Computed values

Sr2CaPtO6 (space group P21/c) | DFT-r2SCAN | Pugh's ductility index (B/G) 2.37 | P-wave velocity V_P 5.61 km/s | S-wave velocity V_S 2.92 km/s | average sound velocity 3.26 km/s | θ_D 405 K | minimum lattice thermal conductivity 1.1 W/m-K